Calculated properties

compound, symmetry, case, method, formation energy with Fermi level in mid gap [eV]
rhombohedral lanthanum gallate, R-3c, "vacancy on the O sublattice, at the defect's most favorable μ limit", r2SCAN with HSE06 band edges, 0.64